{"formula": "tetragonal NbPd3(112) on top of rhombohedral ZnPtF6(01-12)", "xc": "r2SCAN+rVV10", "shortest interatomic distance across the interface [angstrom]": 1.92, "interfacial dipole [eV]": -2.54}
{"formula": "Li2Nb(PO4)2", "sg": "Pnnm", "xc": "r2SCAN meta-GGA", "ΔE_hull [meV per atom]": 46, "cohesive energy [eV atom⁻¹]": 5.56, "ρ [g/cc]": 3.00}
{"formula": "Au2InSb", "sg": "Pm", "xc": "r2SCAN meta-GGA", "Sb quadrupolar coupling magnitude [MHz]": 16.8, "maximum antimony nuclear quadrupole resonance (NQR) frequency [MHz]": 4.69}
{"formula": "Ba2CeCdS5", "sg": "Cmc21", "xc": "r2SCAN+rVV10", "atomic volume [Å^3/atom]": 26.7}
{"formula": "GaS/BiOI bilayer", "xc": "r2SCAN+rVV10 with HSE06 band edges", "E_c(GaS) - E_c(BiOI) [eV]": 1.25}
{"formula": "PtCrSnO6", "sg": "P42nm", "xc": "r2SCAN meta-GGA", "√⟨u²⟩ per Cartesian component for Pt at 298 K [angstrom]": 0.046, "√⟨u²⟩ per Cartesian component for Cr at 298 K [angstrom]": 0.054, "√⟨u²⟩ per Cartesian component for Sn at 298 K [angstrom]": 0.054, "√⟨u²⟩ per Cartesian component for O at 298 K [angstrom]": 0.071}
{"formula": "double perovskite Sr2GdIrO6", "xc": "r2SCAN meta-GGA", "ω_p [eV]": 1.55, "√⟨v_F²⟩ [×10⁵ m/s]": 1.94, "resistivity–mean free path product (ρλ) [×10⁻¹⁶ Ω m²]": 44.4, "minimum plasma energy ħω_p [eV]": 1.42, "ω_p,max [eV]": 1.67, "product of bulk resistivity and mean free path (ρ_0λ) along the optimal axis [×10⁻¹⁶ Ω m²]": 38.8}
{"formula": "FePt2Cu", "sg": "Pmmm", "xc": "r2SCAN meta-GGA", "elastic modulus c11 [GPa]": 323, "elastic modulus c12 [GPa]": 203, "elastic modulus c13 [GPa]": 123, "elastic modulus c22 [GPa]": 270, "elastic modulus c23 [GPa]": 185, "elastic modulus c33 [GPa]": 361}